Calculated properties

We ran r²SCAN+U on NiRhF6 [R-3] and found that its effective hole mass parallel to the ab plane is 12 mₑ and its m_h* (∥ c) is 11 mₑ. When XeBr2 [Cmce] (nonmagnetic calculation) is calculated with r²SCAN+rVV10, the formation energy from the elements is 0.36 eV/atom. We ran r²SCAN+rVV10 on TiSi(210)/MgSb2O6(101) and found that its closest atomic contact across the interface is 1.71 angstrom and its interfacial dipole energy is -1.37 eV. When HfTiN [Cmmm] is calculated with r2SCAN meta-GGA, the net spin moment is 0.00 μB per atom.